r2SCAN run on Mg3 Rh1 Y3 Zn2 [P-62m] finished: states at the Fermi level = 1.14 per eV per atom
HSE06 run on As2 W1 [C2/m] finished: density of states within about 0.4 eV of the Fermi level = 0.292 states/eV per atom
r2SCAN run on Bi1 Hf4 P2 Sb1 [P-6m2] finished: colour CIELAB (L*) = 72, colour CIELAB (a*) = 1, colour CIELAB (b*) = 0.00, colour CIELAB (C*) = 1
r²SCAN+rVV10 run on Ge1 S2 [P4_2/nmc] finished: highest phonon frequency = 464 cm-1, highest longitudinal phonon frequency at gamma = 464 cm-1, mean phonon frequency = 241 cm-1, Debye temperature of the mean phonon frequency = 462 K, widest phonon gap = 86 cm-1, zero point energy = 44.8 meV/atom [expt.: Ge1 S2 (amorphous): Debye temperature = 170 K (low-temperature limit)]
r2SCAN run on Ca3 In1 Na3 P4 [P6_3mc] finished: mean phonon frequency (Na) = 153 cm-1, mean phonon frequency (Ca) = 157 cm-1, mean phonon frequency (In) = 131 cm-1, mean phonon frequency (P) = 214 cm-1
HSE06 run on Ce1 Cl6 Hg2 In3 [C2/m] finished: theoretical band gap = 0.0 eV
PBEsol run on Cl6 Hg1 Rb1 Tl1 [P312] finished: shear modulus (Hill average) = 4.27 GPa, Young's modulus (Hill average) = 11.68 GPa, elastic constant C11 = 29.60 GPa, elastic constant C12 = 19.16 GPa, elastic constant C13 = 10.61 GPa
r²SCAN+U+rVV10 run on Cr2 O5 [Cmcm] finished: mean Bader basin volume (Cr) = 7.3 Å³, mean Bader basin volume (O) = 16.0 Å³
r2SCAN run on BaRu(AsO4)2 [P-3] finished: energy above hull = 58 meV/atom, cohesive energy = 4.74 eV/atom, density = 5.06 g/cm³
HSE06 run on orthorhombic Zr2WO4(PO4)2, antisite tungsten on the zirconium sublattice finished: transition level above valence band (-1/-2) = 5.07 eV, transition level below conduction band (-1/-2) = 0.21 eV
r²SCAN with HSE06 band edges run on O4 Sc1 Ta1 [Pnc2], vacancy on the oxygen sublattice, 4c position, (x, y, z) = (0.19, 0.21, 0.29) (remark: further charges may be stable) finished: unpaired electrons (charge +2) = 0.00, unpaired electrons (charge +1) = 1, unpaired electrons (charge 0) = 0.00
PET-OMat-S (machine-learned potential) run on Sc5 Si2 Te2 [Cmce] finished: lowest optical phonon at the zone centre (negative if imaginary) = 62.23 cm⁻¹
r2SCAN run on SrCu5Au7 [Imm2] finished: absorption of a small sphere in water (400 to 700 nm) = 25 μm²/μm³, absorption of a small sphere in water (700 to 1350 nm) = 3.1 μm²/μm³
r2SCAN run on In5 Pd1 Y1 [P4/mmm] finished: interband ε2 (3 eV) = 14, interband ε2 (5 eV) = 5.5
r²SCAN+U run on trirutile CoSb2O6 finished: sizes of spin moments (with spin-orbit coupling, Co) = 2.61 μB
r2SCAN run on Mn1 Pt2 [Immm] (remark: not the ground state; without LO-TO splitting) finished: highest zone-center phonon = 211 cm-1
r2SCAN run on Fe1 Mg1 Rh2 [P4/mmm] finished: magnetisation = 0.93 T, spin polarisation at Fermi level = 15 %
r2SCAN run on Cu1 Nd2 Rb1 S4 [Cmcm] finished: highest mode slope = 5.7 cm-1/GPa, highest mode Gruneisen parameter = 0.94, least Gruneisen parameter of modes from 50 cm-1 = 0.2, bulk modulus = 53 GPa
r2SCAN run on BaSr3Zn [Pm-3m] finished: nearest neighbours (Sr–Zn) = 3.18 Å, nearest neighbours (Ba–Sr) = 4.50 Å
PBEsol run on Al5 As4 Ga3 P4 [P1], -4.5% axial strain in the [100] direction finished: longest distance from As to its first shell of neighbours = 3.322 Å, mean transverse strain = 3.702 %
HSE06 with spin-orbit coupling where it matters, at 300 K run on Cd1 Cl2 O8 [P-3m1] finished: density-of-states mass of the holes in HSE06 = 25.15 mₑ
r2SCAN run on Nb6 Ta2 Ti1 [C2/m] finished: volume = 18 Å³/atom
GW (G0W0@r²SCAN) run on rhombohedral CoZrF6 finished: theoretical band gap = 6.2 eV
LDA run on Br4 Ge1 [I-42m], at 3 GPa (remark: doubtful) finished: electron effective mass = 0.89 m_e